DFT results

Task: estimate the DFT (r2SCAN) result for CuHg2GaTe2S2 (P1).
Answer: average volume per atom 26.2 Å³/atom

Task: estimate the r2SCAN+U result for Rb3Ce(BO3)2 (P-3m1).
Answer: magnetization 0.057 T

Task: estimate the DFT (r2SCAN) result for Ca2MgAsP (Cmc2_1) (temperature: 600 K).
Answer: frequency ω at which the normalized cumulative κL reaches 50% 58 cm^-1 and frequency ω at which the normalized cumulative κL reaches 90% 153 cm^-1

Q: What does DFT (r2SCAN) give for Y2ScPd (P4/mmm)?
A: The interband ε2 at 0.5 eV is 28, the interband ε2 at 0.75 eV is 36, the interband ε2 at 1 eV is 26, the interband ε2 at 1.25 eV is 26, the interband ε2 at 1.5 eV is 27 and the interband ε2 at 2 eV is 12.

Task: estimate the DFT (LDA) result for RbAu3Si (R3m) (+1% biaxial strain in the (11-20) plane).
Answer: average volume per atom 21.7 Å³/atom

Q: What does hybrid DFT (HSE06) give for Li on Ga's site next to interstitial Be in wurtzite GaN (P63mc) (remark: Li_Ga–Be_i(0) can rearrange into a lower defect; Li_Ga–Be_i(0) is lower with its parts further apart; Li_Ga–Be_i can rearrange into a lower defect)?
A: The (+/0) defect level above the top of the valence band is 0.43 eV and the (+/0) defect level below the bottom of the conduction band is 2.76 eV.

Task: estimate the DFT (r2SCAN) result for Dy on In2AsP(001).
Answer: interface energy per unit area -3.53 J/m²

Task: estimate the hybrid DFT (HSE06) result for LaAlSeS (Pm).
Answer: calculated bandgap energy 0.72 eV

Task: estimate the PET-MAD-S 1.6+D3(BJ) (machine-learned potential) result for MgHgS2 (R-3m) (at p = 6 GPa).
Answer: average volume per atom 21.1 Å³/atom

Q: What does MEAM (force field) give for Fe2Co3Ni4 (C2/m) (remark: doubtful: it relaxed to a cell whose proportions differ from the given one's by over 8%)?
A: The softest optical mode frequency at q = 0 (negative if unstable) is 169.7 cm^-1.

Task: estimate the hybrid DFT (HSE06) result for AgCd2AlS4 (I-42m).
Answer: calculated bandgap energy 2.47 eV

Task: estimate the DFT (r2SCAN) result for SrAg2SiSe2S2 (C2).
Answer: C44 17.3 GPa, C55 10.1 GPa, C66 20.2 GPa, C15 0.2 GPa, C25 -2.4 GPa and C35 2.6 GPa